YbNi2Si2 (space group I4/mmm), -1.5% biaxial strain in the (100) plane by DFT (PBEsol) (remark: without LO-TO splitting) => top optical phonon 419 cm⁻¹
La2MgSnO6 (space group P2_1/c) by Boltzmann equation in r2SCAN => share of the lattice thermal conductivity that is tunnelling between modes at 300 K by the Boltzmann equation in r2SCAN 8.33 %, ratio of the best direction's lattice thermal conductivity to the worst's at 300 K by the Boltzmann equation in r2SCAN 1.19, lattice thermal conductivity in its worst direction at 300 K by the Boltzmann equation in r2SCAN 4.21 W/(m K), mean width of the phonons, as a share of their frequency, at 300 K by the Boltzmann equation in r2SCAN 2.46 %, mean lattice thermal conductivity in r2SCAN at 300 K 4.66 W/(m K)
LiBa4W2N7 (space group P2/c) by DFT (r2SCAN) => field gradient Vzz (Li) 0.29 ×10²¹ V/m², field gradient's asymmetry (Li) 0.34, quadrupole coupling size (Li) 0.282 MHz, highest NQR line (Li) 0.143 MHz
SrY2F8 (space group C2/m), -1.5% [001] uniaxial strain by DFT (r2SCAN) => energy relative to the unstrained cell 1.337 meV/atom, uniaxial stress, positive in tension -2.183 GPa
Sc4Ir3Pt (space group R-3m) by DFT (r2SCAN) => mean interband ε2 from 800 to 2500 nm 32
CaGa2As2 (space group P63/mmc), holes by HSE06+SOC => highest power factor over relaxation time (600 K) 6.1 ×10¹⁰ W/(m K² s), highest power factor over relaxation time (900 K) 11 ×10¹⁰ W/(m K² s)
CdBeTiSe4 (space group I-4) by DFT (PBEsol) => onset of strong absorption (10 per μm) 1.861 eV, reflectance at 589 nm 37.81 %, refractive index at 589 nm 3.831, extinction coefficient at 589 nm 1.141, refractive index at 193 nm 2.094, extinction coefficient at 193 nm 1.789
YNi6Ge6 (space group P6/mmm), (11-22) slab, slab: large by learned potential, on a structure that it relaxed and DFT didn't => adsorption energy of H by a learned potential, on a structure that it relaxed and DFT didn't -0.16 eV, adsorption energy of S by a learned potential, on a structure that it relaxed and DFT didn't -1.74 eV, adsorption energy of H less that of S by a learned potential, on a structure that it relaxed and DFT didn't 1.58 eV
Zn3Fe2SiS8 (space group Pc) by DFT (r2SCAN) => shear modulus 25 GPa, Young's modulus 62 GPa
CoPt3O8 (space group R-3m) by r2SCAN+rVV10 and HSE06 => highest polar longitudinal frequency 670 cm-1
Na2V(CO3)(PO4) (space group P2_1) by r2SCAN+U => hole mass (along b) 3.2 m_e, hole mass (at 10° from a) 22 m_e, hole mass (at 10° from the normal to the ab plane) 35 m_e
Pr3Si2O8Cl (space group C2/c) by DFT (r2SCAN) => highest mode slope 4.7 cm-1/GPa, highest mode Gruneisen parameter 0.51, least Gruneisen parameter of modes from 50 cm-1 -2.0, bulk modulus 112 GPa